{"formula": "C34H28CaN2O8P2", "sg": "#5", "xc": "HSE06", "theoretical bandgap in the monolayer limit [eV]": 3.78}
{"formula": "P2Pd3S2Se6", "sg": "#164", "xc": "HSE06", "theoretical bandgap in the monolayer limit [eV]": 2.24}
{"formula": "strontium gold tin sulfide (SrAu2SnS4)", "sg": "#23", "xc": "HSE06", "theoretical bandgap in the monolayer limit [eV]": 3.49}
{"formula": "strontium magnesium iodide (Sr2MgI6)", "sg": "#12", "xc": "HSE06", "theoretical bandgap in the monolayer limit [eV]": 4.70}
{"formula": "bismuth tin telluride (Bi2Sn2Te5)", "sg": "#164", "xc": "HSE06", "theoretical bandgap in the monolayer limit [eV]": 0.82}